formula; space group; functional; result
Al1 Ba2 Pt1; R3m; r²SCAN; atomic volume 38 Å^3/atom
Bi1 Pd6 Sb1; Pmma; r²SCAN; "L* (CIELAB colour) 80; a* value 0.00; yellowness (b*) 5; C*_ab 5"